Calculated properties

Calculations on Ge₄Te₃S in P2/c with r²SCAN+rVV10 yield a cell volume V of 411.2 Å³ and a number of formula units Z of 2.
With DFT-r2SCAN, we obtain for ZrMoO₄ in P-1 a cell volume V (Z = 2) of 137.6 Å³.
With DFT-r2SCAN, we obtain for Ba₈RhPd₂In in P2/m a cell volume V (12 atoms) of 565.8 Å³ and a volume per atom of 47.15 Å³.
With PET-OMat-S (machine-learned potential), we obtain for Fe₃Al₃Te₄O₄ in R3m a cell volume V (hexagonal axes) of 842.7 Å³ and a number of atoms in the cell of 42.